[r2SCAN meta-GGA] PdCuZn2 intermetallic [Fm-3m, cubic]: average volume per atom = 13 Å³/atom